PET-MAD, harmonic, at constant volume, on a structure that the potential relaxed and DFT didn't gives NbLi3O3 in Pmn2_1, no. 31 a constant-volume heat capacity CV at 298 K (MLIP, harmonic approximation) of 126.7 J/(mol K).
PET-MAD, harmonic, at constant volume, on a structure that the potential relaxed and DFT didn't predicts that palladium monoselenide (PdSe) in R-3m, no. 166 has a constant-volume heat capacity CV at 298 K (MLIP, harmonic approximation) of 47.8 J/(mol K).
a learned potential, harmonic, at constant volume, without any electrons' part, on a structure that the potential relaxed and DFT didn't predicts that SnGa8Zn12Cd3Ag8S32 in P1, no. 1 has a constant-volume heat capacity CV at 298 K (MLIP, harmonic approximation) of 1446 J/(mol K).
a learned potential, harmonic, at constant volume, without any electrons' part, on a structure that the potential relaxed and DFT didn't gives In2Au3La in P6_3/mmc, no. 194 a constant-volume heat capacity CV at 298 K (MLIP, harmonic approximation) of 147.0 J/(mol K).
PET-MAD, harmonic, at constant volume, on a structure that the potential relaxed and DFT didn't predicts that Ga2ZnSiO6 in P2/m, no. 10 has a constant-volume heat capacity CV at 298 K (MLIP, harmonic approximation) of 176 J/(mol K).
a learned potential, harmonic, at constant volume, without any electrons' part, on a structure that the potential relaxed and DFT didn't gives NaCa2Ga2N2F in I4/mmm a constant-volume heat capacity CV at 298 K (MLIP, harmonic approximation) of 172.8 J/(mol K).
a learned potential, harmonic, at constant volume, without any electrons' part, on a structure that the potential relaxed and DFT didn't predicts that CuRu5V3Ge in R3m, no. 160 (element: Ge) has a constant-volume heat capacity CV at 298 K (MLIP, harmonic approximation) of 229 J/(mol K).
a learned potential, harmonic, at constant volume, on a structure that the potential relaxed and DFT didn't gives MnMgNa2F6 in Pna2_1, no. 33 a constant-volume heat capacity CV at 298 K (MLIP, harmonic approximation) of 215 J/(mol K).